First-principles data

According to a learned potential, in random cells that it relaxed and DFT didn't, CaZrV2O8 (space group I-4m2) (pair: Ca Zr) has an E$_{ord}$ (MLIP energies, cells relaxed with the MLIP and not DFT) of 0.0 meV per atom.
At the a learned potential, in random cells that it relaxed and DFT didn't level, GaTe$_{2}$Y$_{3}$ (space group C2/m) (pair: Ga Te) shows an E$_{ord}$ (MLIP energies, cells relaxed with the MLIP and not DFT) of 25 meV per atom.